DFT results

[r2SCAN+rVV10] CrSiF6 (space group P-1): net moment = 0.50 μB/atom